Computed values

A15 Cr3Ga; SCAN; local spin moment on Cr 2.88 μ_B
CrRhPt [I4mm]; DFT-r2SCAN; ε″ (interband, 0.5 eV) 114; ε″ (interband, 0.75 eV) 88; ε″ (interband, 1 eV) 73; ε″ (interband, 1.25 eV) 60; ε″ (interband, 1.5 eV) 50; ε″ (interband, 2 eV) 33
TlBiSe2 [R-3m]; G0W0 from HSE06 with spin-orbit coupling; E_inv (G0W0, negative for inverted bands) 0.07 eV; G₀W₀ margin of the topological class 0.07 eV
tetragonal NaPtPS4 [I4/mcm, no. 140]; DFT-PBEsol; hole eff. mass (directional harmonic avg.) 1.359 m_e; Voigt–Reuss–Hill shear modulus 13.33 GPa; Young's modulus (Voigt–Reuss–Hill average) 33.66 GPa; elastic stiffness c11 24.12 GPa; elastic stiffness c12 11.87 GPa; elastic stiffness c13 8.97 GPa
tetragonal Fe13Co3 [P4/mmm, no. 123]; r2SCAN+DMFT at 600 K with a fixed double counting, paramagnetic, from the conductivity under 0.5 eV; DMFT plasma frequency from the optical conductivity below 0.5 eV 5.47 eV
monoclinic Sc4Ni2In5 [P2/m, no. 10]; DFT-r2SCAN; wavelength of the reflectance dip 440 nm; reflectance R(λ_dip) 48 %
monoclinic Cu2TiTe3 (20-1) [C2/m, no. 12], Te-terminated, with Te and Ti beneath; DFT-r2SCAN; specific surface energy 0.13 J/m2
monoclinic KFeTaS3 [P21/m, no. 11]; DFT-r2SCAN; electronic density of states N(EF) with SO coupling 0.04 per eV per atom; SOC-corrected cohesive energy 4.78 eV per atom
wurtzite ZnO [P63mc], Sn on Zn's site; DFT-HSE06 (remark: shallow levels aren't counted); highest charge state in which the defect is stable 2 e; q_min (most negative stable charge) 1 e
orthorhombic Au2GaBSe4 [Ama2, no. 40]; DFT-PBEsol; ρ 7.550 g/cm³; mean nearest-neighbour distance 2.237 angstrom; a-axis length 8.056 angstrom; b 8.042 angstrom; c-axis lattice parameter 10.73 angstrom; ⟨dNN⟩ (Au site, 4-fold coordination) 2.569 angstrom
Pt3Pb on ZnO(10-10); DFT-r2SCAN; interface energy 0.87 J/m2
orthorhombic Au2O(SeO3)2 [Pba2, no. 32]; DFT-HSE06; calculated minimum direct band gap 3.00 eV
SnNS [P21/c]; HSE06+SOC; largest principal value of the undoped σ/τ tensor at 900 K 0.00023 ×10¹⁸ per Ω m s; undoped electrical conductivity normalised by relaxation time τ (second principal axis, 900 K) 0.00023 ×10¹⁸ per Ω m s
monoclinic La6PdSe5 [C2/m, no. 12]; r2SCAN+rVV10; daylight transmittance of a 10 nm film 69 %; width of the photon-energy range with hyperbolic dispersion 0.00 eV; interband ε2 averaged over 800–2500 nm 30
orthorhombic Al4As3Bi [Amm2, no. 38]; DFT-PBEsol; lowest ω_opt(Γ) (< 0 if imaginary) 35.62 1/cm
orthorhombic AlCoNiAg [Pmmm, no. 47]; PBEsol+DMFT; largest long-lived d-shell local moment in the paramagnetic state 0.755 μ_B; largest instantaneous d-shell magnetic moment 1.514 μ_B; mass enhancement m*/m 2.163
Ba5Ca7 [Pmm2]; DFT-r2SCAN; ρ 2.54 g/cm³
cubic In2Ge2O7 [Fd-3m, no. 227]; phonons at Γ and the response to a field (r2SCAN); static dielectric constant εs (AMSET input) 19.8; effective polar-mode energy Epo 59 meV
wurtzite GaN [P63mc], F on N's site next to In on Ga's site; DFT-r2SCAN; Eb (positive = bound) for (F_N–In_Ga)[2+] from F_N[2+] + In_Ga[0] 0.12 eV; Eb (positive = bound) for (F_N–In_Ga)[0] from F_N[0] + In_Ga[0] 0.76 eV
triclinic C12H8Cl5NO [P-1, no. 2]; r2SCAN+rVV10; number of 2p electrons per carbon atom in filled states 2.6; band center ε_2p − E_VBM of occupied C states -5.29 eV; number of 1s electrons per hydrogen atom in filled states 0.6; band center ε_1s − E_VBM of occupied H states -5.78 eV; number of 2p electrons per oxygen atom in filled states 4.7; band center ε_2p − E_VBM of occupied O states -4.38 eV
Ba0.65Sr0.35MoO4 [I41/a], random alloy; DFT-HSE06; conduction band edge near k = (0.38, 0.36, 1) relative to the VBM 5.62 eV
orthorhombic MoIr2Al8 [Immm, no. 71]; DFT-r2SCAN; μ_0M_s 0.039 T; spin polarisation at the Fermi level 30 %
orthorhombic Hf2TiRu3Fe3Sn3 [Imm2, no. 44], at the lattice parameters of Hf2TiRu3Fe3Ge3; SevenNet-0 (machine-learned potential); lowest ω_opt(Γ) (< 0 if imaginary) 50.52 1/cm
rhombohedral AgSn2SeS3 [R-3m, no. 166]; r2SCAN+rVV10; DOS at EF 0.43 per eV per atom